{"formula": "MnCa5Br12", "sg": "C2/m", "xc": "r2SCAN+U+rVV10", "paramagnetic Curie–Weiss temperature [K]": -0.23}
{"formula": "Mn2NaO4", "sg": "Pnma", "xc": "r2SCAN+U", "paramagnetic Curie–Weiss temperature [K]": 56}
{"formula": "Nb5Ti2", "sg": "I4/mmm", "xc": "DFT (r2SCAN)", "paramagnetic Curie–Weiss temperature [K]": 142}
{"formula": "Gd2Mn2O5S2", "sg": "I4/mmm", "xc": "DFT (r2SCAN)", "paramagnetic Curie–Weiss temperature [K]": -65}
{"formula": "MnHg2Cs3Cl9", "sg": "R-3m", "xc": "r2SCAN+U+rVV10", "paramagnetic Curie–Weiss temperature [K]": -2.6}
{"formula": "Sc5Al", "sg": "Cmmm", "xc": "DFT (r2SCAN)", "paramagnetic Curie–Weiss temperature [K]": 111}
{"formula": "FeLiBO3", "sg": "P1", "xc": "r2SCAN+U", "paramagnetic Curie–Weiss temperature [K]": -5.2}
{"formula": "Ga2NiTeO6", "sg": "C2/c", "xc": "r2SCAN+U", "paramagnetic Curie–Weiss temperature [K]": 0.17}
{"formula": "Co2FeSc3", "sg": "P4/mmm", "xc": "DFT (r2SCAN)", "paramagnetic Curie–Weiss temperature [K]": 1060}
{"formula": "PdCoTeO6", "sg": "P-31c", "xc": "r2SCAN+U", "paramagnetic Curie–Weiss temperature [K]": -16}
{"formula": "CaLa2MoO6", "sg": "P21/c", "xc": "r2SCAN+U", "paramagnetic Curie–Weiss temperature [K]": -4.4}
{"formula": "InV6Se8", "sg": "P-1", "xc": "DFT (r2SCAN)", "paramagnetic Curie–Weiss temperature [K]": -346}
{"formula": "melanothallite (Cu2OCl2)", "xc": "r2SCAN+U", "paramagnetic Curie–Weiss temperature [K]": -18}
{"formula": "VMgSi2O6", "sg": "C2/c", "xc": "r2SCAN+U", "paramagnetic Curie–Weiss temperature [K]": -2.3}
{"formula": "Mo3YLiO8", "sg": "P3m1", "xc": "DFT (r2SCAN)", "paramagnetic Curie–Weiss temperature [K]": -794}
{"formula": "Ca2Cu(PO4)2", "sg": "P-1", "xc": "r2SCAN+U", "paramagnetic Curie–Weiss temperature [K]": 1.5}